DFT results

Ta3N2 [R-3c]
functional: MACE-MPA-0 (machine-learned potential)
lowest optical phonon at the zone centre (negative if imaginary): 88.98 cm⁻¹

TiRh3 [Pm-3m], +3% uniaxial strain along [001], other dimensions held
functional: r2SCAN
lowest optical phonon at the zone centre (negative if imaginary): 149.9 cm⁻¹